Simulation summary

Rb4SrGd2ThO8 [C2/m] | r2SCAN+U ΔSCF, scaled to measurement | estimated energy of Ce³⁺'s lowest 4f-5d absorption 2.37 eV